Simulation summary

At the DFT-r2SCAN level, Re3RuC2 (space group #31) shows a total spin moment per formula unit of 0.00 μB.
At the DFT-HSE06 level, Ti7Sn3O20 (space group #65) shows a total spin moment of 0.00 μB/formula unit.
According to DFT-r2SCAN, Ta3NbGa2C (space group Fd-3m) has a magnetic moment of 0.00 μB per formula unit.
At the DFT-PBEsol level, SrCr7O12 (space group #204) (remark: another spin order may be lower) shows a net moment per formula unit of 20.0 μB.
According to DFT-r2SCAN, KCu4AsTe (space group #160) has a net magnetic moment of 0.00 μB per formula unit.
At the DFT-r2SCAN level, Li2SiS3 (space group #36) shows a total magnetic moment of 0.00 μB per formula unit.
According to r2SCAN+rVV10, BiMg2O2(AsO4) (space group #63) has a net magnetic moment per f.u. of 0.00 μ_B.
According to MS-PBEl, CaMoMnP2 (space group #119) (remark: another spin order may be lower) has a magnetic moment of 2.72 μB per formula unit.
According to PBE+U, KBe3NiF9 (space group #188) (remark: other calculations of this phase find no net moment) has a M_tot of 2.00 μB per formula unit.
According to HSEsol, CsHgSe (space group #8) has a M_tot of 0.00 μB per formula unit.
According to DFT-PBEsol, LaUAs2 (space group P4/mmm) (remark: another spin order may be lower) has a net moment per formula unit of 2.43 μB.
According to DFT-r2SCAN, Ba3CuZnSb3 (space group #38) has a net magnetic moment per f.u. of 0.00 μ_B.
At the DFT-HSE06 level, RbLuF4 (space group P4/mmm) shows a total spin moment of 0.00 μB per formula unit.
At the HISS level, Rb3Cr3Se2S4 (space group #1) (remark: another spin order may be lower) shows a total spin moment of 9.0 μB/formula unit.
At the r2SCAN+U level, Tl2MnCr3F12 (space group #166) shows a M_tot of 5.00 μB per formula unit.
According to r2SCAN+U+rVV10, Rb2CuCl4 (space group #64) has a total magnetic moment per formula unit of 1.00 μB.
According to DFT-r2SCAN, LiBe4P3 (space group #63) has a net moment per formula unit of 0.00 μB.
At the DFT-PBE level, Lu3O4I (space group #63) shows a magnetic moment of 0.00 μB/formula unit.
According to DFT-r2SCAN, SnGe2O4 (space group #135) has a magnetic moment per formula unit of 0.00 μB.
At the r2SCAN+U level, Li4Fe3CrO8 (space group Pmma) shows a magnetic moment per formula unit of 12.0 μB.
According to DFT-r2SCAN, LaNiGa (space group #14) has a magnetic moment of 0.00 μB/formula unit.
At the DFT-r2SCAN level, KGdCu8Mg2Si4Te4Se12 (space group #6) (remark: the magnetic order is undecided) shows a magnetic moment of 7.00 μB per formula unit.
According to revPBE, VO2 (space group I41/amd) (remark: another spin order may be lower) has a magnetic moment per formula unit of 1.00 μB.
At the DFT-HSE06 level, NbFePd4 (space group #65) shows a magnetic moment of 0.00 μB per formula unit.
At the DFT-PBEsol level, MoAs2 (space group #205) (remark: another spin order may be lower) shows a magnetic moment of 1.99 μB per formula unit.
At the rSCAN level, SrFe2Bi2 (space group #139) (remark: another spin order may be lower) shows a magnetic moment of 5.31 μB/formula unit.
According to DFT-r2SCAN, Ce2Pt8B (space group #38) (remark: the magnetic order is undecided) has a net magnetic moment of 1.63 μB/formula unit.
According to DFT-r2SCAN, Gd10Si8O3 (space group #191) has a total spin moment of 58.79 μB/formula unit.
According to DFT-r2SCAN, VCr3 (space group #225) has a total spin moment per formula unit of 0.49 μB.
At the DFT-HSE06 level, MnAl6Sn2 (space group #189) (remark: another spin order may be lower) shows a magnetic moment of 1.70 μB/formula unit.
According to AM05, Mg3MnO4 (space group #65) (remark: not the ground state) has a net moment per formula unit of 5.00 μB.
According to HSE12s, Mn2GaGe (space group #107) (remark: doubtful: it relaxed to a cell whose proportions differ from the given one's by over 8%) has a total spin moment of 8.58 μB/formula unit.